Computed values

With revPBE, we obtain for ZrMoC (space group I4_1md) (remark: doubtful: it includes the strain energy of another functional's geometry) a formation energy from the elements of -0.33 eV/atom. With r²SCAN, we obtain for K2PtCl6-type K2SiH6 a formation energy from the elements of -0.25 eV/atom. Calculations on Cs4Rb3Fe2F11 (space group I4/mmm) with r2SCAN+U yield a formation energy from the elements of -2.83 eV/atom. Calculations on GaTaTe4 (space group Cmc21) with HSE06+D3 yield a formation energy from the elements of -0.34 eV/atom. With r2SCAN+rVV10, we obtain for RbLiCl2 (space group Cmcm) a formation energy from the elements of -2.21 eV/atom. With HSE, we obtain for LuAuO2 (space group P6_3/mmc) a formation energy from the elements of -2.29 eV/atom. Calculations on B2 ZrPt with r²SCAN yield a formation energy from the elements of -0.97 eV/atom. In the lab, ZrPt (Cmcm) shows a formation enthalpy of -190 kJ/mol. With r2SCAN+rVV10, we obtain for Hg3Cd6S8 (space group C2) a formation energy from the elements of -0.59 eV/atom.